r2SCAN predicts that monoclinic Na2MnSiO4 (sodium manganese silicate) (Pc) has a formation energy from the elements of -2.4 eV per atom.
PBEsol gives rhombohedral Y3Rh4Hg (R-3m) a formation energy from the elements of -0.7 eV per atom.
LDA gives triclinic C6H10BrNPbS2 (P-1) (remark: doubtful: it includes the strain energy of another functional's geometry) a formation energy from the elements of -0.3 eV per atom.
r2SCAN predicts that cubic Ti13Rh4Pt15N6 (Pm-3m) has a formation energy from the elements of -1.1 eV per atom.